DFT results

Task: estimate the PBEsol+SOC result for RaBaSe2 [No. 123] (superlattice with a 1 + 1 repeat).
Answer: volume 36.8 Å³ per atom

Q: What does rev-vdW-DF2 give for beryllium telluride (BeTe) [No. 129]?
A: The lowest optical phonon at the zone centre (negative if imaginary) is 65.97 cm⁻¹, the mean lattice thermal conductivity at 300 K is 15.00 W/(m K), the lattice thermal conductivity across the c axis at 300 K is 21.75 W/(m K), the lattice thermal conductivity along the c axis at 300 K is 1.503 W/(m K) and the mean lattice thermal conductivity at 300 K with a single isotope of each element is 15.78 W/(m K).

Q: What does r²SCAN give for tellurium dioxide (TeO2) [No. 46]?
A: The refractive indices for light polarised (along a) is 2.273, the refractive indices for light polarised (along b) is 2.157 and the refractive indices for light polarised (along c) is 1.899.
Experiment gives TeO2 (P41212) a refractive index of 2.208 (at 1000 nm, in the basal plane). Experiment gives TeO2 (tetragonal, P41212) a refractive index of 2.352 (at 1000 nm, along c).

Q: What does r²SCAN give for the (110) surface of YVO4 [I41/amd] (ending in 2 O over YV)?
A: The surface energy is 0.91 J/m².

Q: What does r²SCAN give for MoSnSe3Te [No. 6]?
A: The density of states within about 0.2 eV of the Fermi level is 0.524 states/eV per atom.

Task: estimate the r²SCAN+rVV10 result for In2CdPbI6 [No. 146].
Answer: mean Bader basin volume (Pb) 26.5 Å³, mean Bader basin volume (Cd) 18.8 Å³, mean Bader basin volume (In) 34.7 Å³ and mean Bader basin volume (I) 49.8 Å³

Task: estimate the r²SCAN+SOC result for SnSi4C [No. 44].
Answer: volume 18.5 Å³ per atom

Q: What does r²SCAN give for Zn4Au5Ni [No. 123]?
A: The absorption of a small sphere in water (400 to 700 nm) is 19 μm²/μm³ and the absorption of a small sphere in water (700 to 1350 nm) is 2.3 μm²/μm³.